First-principles data

Formula  Space group  Method  RPA cohesive energy [eV atom⁻¹]  Energy of formation from the elements within the RPA [eV atom⁻¹]
NbCrGe  P-62m  the RPA on formation and cohesion (on r2SCAN's orbitals)  5.12  -0.31
HfTaC2  R-3m  the RPA on formation and cohesion (on r2SCAN's orbitals)  8.10  -0.94